Simulation summary

Within r2SCAN meta-GGA, a film with its surfaces parallel to the (110) planes of Au2Al (about 10 Å thick, with Hg for the outermost Au) is found to have an E_vac − EF of 4.58 eV.
Within BLYP, a (001) film of MgScPt (about 8 Å thick (on the ordered crystal's own axes), with Ti for the outermost Sc) is found to have an E_vac − EF of 3.65 eV.
the (100) La6P3SeS2 surface (C2/m) (top layer La2PS, then La2PS) was studied in r2SCAN+rVV10, where its E_vac − EF equals 2.58 eV.
the (131) Y3Ir2PdIn2Sn surface (Amm2) (top layer PdIn, then Y) was studied in r2SCAN meta-GGA, where its E_vac − EF equals 3.99 eV.
the (100) Nb4CuSi surface (P4/mcc) (top layer half a plane of Cu, then Nb) was studied in r2SCAN meta-GGA, where its E_vac − EF equals 4.08 eV.
the (02-21) Cu4SnP10 surface (R3m) (top layer half a plane of P, then Sn, 3 P and CuP3) was studied in r2SCAN meta-GGA, where its E_vac − EF equals 5.08 eV.
the (111) CsCl-type IrGa surface (Pm-3m) (top layer half a plane of Ir, then Ga) was studied in r2SCAN meta-GGA, where its E_vac − EF equals 4.96 eV.
the (0001) Mn2Co4AlSn surface (R-3m) was studied in r2SCAN meta-GGA, where its E_vac − EF equals 4.68 eV.
Within DFT (PBEsol), the (110) VMnCoSi surface (F-43m) (5.9 Å film) is found to have an E_vac − EF of 4.71 eV.
the (100) NbW8 surface (I4/mmm) (4.8 Å film) was studied in HSE06 hybrid DFT, where its E_vac − EF equals 3.86 eV.
Within DFT (PBEsol), the (11-1) La4CoSn surface (C2/m) (no spin) is found to have an E_vac − EF of 2.57 eV.
Within r2SCAN+rVV10, the (101) KMg2SbP surface (P4/nmm) is found to have an E_vac − EF of 2.53 eV.